First-principles data

| crystal | space group | case | theory | remark | result |
|---|---|---|---|---|---|
| Ti4N3O | Cmmm | - | PBEsol+DMFT | - | electronic heat capacity coefficient γ 9.408 mJ/(mol K²) |
| amorphous Si62B18H15C5 at 2.402 g/cm³ | - | - | r2SCAN+rVV10 | a learned potential made the glass | vibrational entropy at 300 K 1.86 k_B per atom; zero-point energy 101 meV/atom |
| NiInCr4S8 | F-43m | - | r2SCAN | - | isochoric heat capacity (50 K) 50 J/(mol K); isochoric heat capacity (100 K) 150 J/(mol K); isochoric heat capacity (200 K) 266 J/(mol K); isochoric heat capacity (298 K) 307 J/(mol K); isochoric heat capacity (600 K) 337 J/(mol K); isochoric heat capacity (1000 K) 344 J/(mol K) |
| NiCuP | F-43m | - | r2SCAN | - | energy above hull 52 meV/atom; cohesive energy 4.25 eV/atom; states at Fermi level 0.55 per eV per atom; unenhanced Sommerfeld coefficient 3.87 mJ/(mol K²); density 6.77 g/cm³ |
| Fe6BSi2 | P-62m | biaxially strained by -1.5% in the (0001) plane | PBEsol+DMFT | - | electronic heat capacity coefficient γ 205.11 mJ/(mol K²) |
| Y3MnInS7 | P6_3 | - | r2SCAN | - | isochoric heat capacity (50 K) 76 J/(mol K); isochoric heat capacity (100 K) 170 J/(mol K); isochoric heat capacity (200 K) 251 J/(mol K); isochoric heat capacity (298 K) 276 J/(mol K); isochoric heat capacity (600 K) 293 J/(mol K); isochoric heat capacity (1000 K) 298 J/(mol K) |
| HfNiP | Pnma | (0 1 0)-oriented surface, slab thickness = 7.3 Å | PBEsol+DMFT | - | electronic heat capacity coefficient γ 7.329 mJ/(mol K²) |
| Hf2Si | I4/mcm | - | r2SCAN | - | isochoric heat capacity (50 K) 20.1 J/(mol K); isochoric heat capacity (100 K) 43.5 J/(mol K); isochoric heat capacity (200 K) 62.7 J/(mol K); isochoric heat capacity (298 K) 68.7 J/(mol K); isochoric heat capacity (600 K) 73.2 J/(mol K); isochoric heat capacity (1000 K) 74.1 J/(mol K) |
| ZnInCrS4 | Imma | - | r2SCAN | - | isochoric heat capacity (50 K) 32.9 J/(mol K); isochoric heat capacity (100 K) 84.7 J/(mol K); isochoric heat capacity (200 K) 139.3 J/(mol K); isochoric heat capacity (298 K) 156.8 J/(mol K); isochoric heat capacity (600 K) 170.1 J/(mol K); isochoric heat capacity (1000 K) 172.9 J/(mol K) |
| IrTaO4 | I4_1md | - | r2SCAN | - | isochoric heat capacity (50 K) 16.8 J/(mol K); isochoric heat capacity (100 K) 44.4 J/(mol K); isochoric heat capacity (200 K) 85.2 J/(mol K); isochoric heat capacity (298 K) 109.2 J/(mol K); isochoric heat capacity (600 K) 136.8 J/(mol K); isochoric heat capacity (1000 K) 144.6 J/(mol K) |
| amorphous Si0.83Zr0.17O2 | - | - | r2SCAN+rVV10 | a learned potential made the glass | vibrational entropy at 300 K 1.80 k_B per atom; zero-point energy 98.6 meV/atom |
| Sc2Mo3Si4 | Pnma | - | r2SCAN | - | energy above hull 0.0 meV/atom; cohesive energy 5.59 eV/atom; states at Fermi level 0.26 per eV per atom; unenhanced Sommerfeld coefficient 5.49 mJ/(mol K²); density 5.82 g/cm³ |
| Zr2Rh5Ge | Pbam | - | r2SCAN | - | energy above hull 0.0 meV/atom; cohesive energy 6.21 eV/atom; states at Fermi level 0.45 per eV per atom; unenhanced Sommerfeld coefficient 8.48 mJ/(mol K²); density 10.47 g/cm³ |
| HfCo4Rh | F-43m | - | r2SCAN | - | energy above hull 53 meV/atom; cohesive energy 5.39 eV/atom; states at Fermi level 0.72 per eV per atom; unenhanced Sommerfeld coefficient 10.14 mJ/(mol K²); density 11.21 g/cm³; formation energy with spin-orbit coupling -0.269 eV/atom |
| Co2Pd2Ni | R3m | (11-20)-oriented surface, slab thickness = 3.9 Å | PBEsol+DMFT | - | electronic heat capacity coefficient γ 168.20 mJ/(mol K²) |
| Ti5VPt2 | P-4m2 | - | r2SCAN | - | energy above hull 2 meV/atom; cohesive energy 5.60 eV/atom; states at Fermi level 0.79 per eV per atom; unenhanced Sommerfeld coefficient 14.88 mJ/(mol K²); density 9.09 g/cm³; formation energy with spin-orbit coupling -0.673 eV/atom |